Simulation summary

* monoclinic NpNaCsTe₃ (P2₁/m, monoclinic): r2SCAN+rVV10 effective mass of holes in the b direction 1.1 m₀, m_h* along [101] 30 m₀
* BaIrIn4 (Pmma), electrons: HSE06 + spin-orbit coupling Seebeck coefficient S at T = 600 K and doping concentration 1e+18 cm⁻³ 10 μV/K, Seebeck coefficient S at T = 600 K and doping concentration 1e+19 cm⁻³ 10 μV/K, Seebeck coefficient S at T = 600 K and doping concentration 1e+20 cm⁻³ 10 μV/K, Seebeck coefficient S at T = 600 K and doping concentration 1e+21 cm⁻³ 10 μV/K
* TiN: r2SCAN+rVV10 magnetization M 0.0 μB/atom
* monoclinic RuK₂CsCl₈ (P2/m, monoclinic): r2SCAN+rVV10 formation energy -1.5 eV atom⁻¹
* orthorhombic AgC₄PN₄F₂ (Pbcm, orthorhombic): HSE06 calculated band gap E_g 5.4 eV
* tetragonal SnGa₈GeSb₄Te₂ (P4̄2m, tetragonal): r2SCAN+rVV10 average volume per atom 28 A^3/atom
* Hg2CdSTe2 (I-4m2): PBEsol bulk modulus B_0 46 GPa
* rhombohedral PdCo₂Fe₅ (R3m, rhombohedral): r2SCAN DOS near E_F (about ±0.2 eV) 0.626 states/eV per atom, degree of spin polarisation around E_F -58.62 %, maximum site-projected spin moment 3.094 Bohr magnetons